r2SCAN gives IrZn4 (C2/c, no. 15) an energy above hull of 0.0 meV/atom, a cohesive energy of 2.85 eV/atom, a states at Fermi level of 0.33 per eV per atom, an unenhanced Sommerfeld coefficient of 3.95 mJ/(mol K²), a density of 10.95 g/cm³ and a formation energy with spin-orbit coupling of -0.242 eV/atom.
r2SCAN gives Ag3Al7 (P-1, no. 2) an energy above hull of 37 meV/atom, a cohesive energy of 3.36 eV/atom, a states at Fermi level of 0.31 per eV per atom, an unenhanced Sommerfeld coefficient of 7.3 mJ/(mol K²) and a density of 5.21 g/cm³.
r2SCAN gives Nb2VZn (P4/mmm, no. 123) an energy above hull of 92 meV/atom, a cohesive energy of 4.78 eV/atom, a states at Fermi level of 0.85 per eV per atom, an unenhanced Sommerfeld coefficient of 8.04 mJ/(mol K²) and a density of 7.92 g/cm³.
r2SCAN gives Ba2Pt6SnSi (C2/m, no. 12) an energy above hull of 36 meV/atom, a cohesive energy of 5.41 eV/atom, a states at Fermi level of 0.26 per eV per atom, an unenhanced Sommerfeld coefficient of 6.2 mJ/(mol K²), a density of 11.75 g/cm³ and a formation energy with spin-orbit coupling of -0.760 eV/atom.